Simulation summary

r2SCAN+U+rVV10 shifted to the HSE06 gap predicts that cubic CrAgCs₂I₆ (space group No. 225) has a direct contribution to the absorption coefficient at 589 nm of 30 per μm and a photovoltaic efficiency limit of a 0.5 μm film from direct optical transitions of 21.3 %.

r2SCAN shifted to the HSE06 gap gives cubic InNaK₂H₆ (space group No. 225) a direct contribution to the absorption coefficient at 589 nm of 0.00 per μm and a photovoltaic efficiency limit of a 0.5 μm film from direct optical transitions of 0.6 %.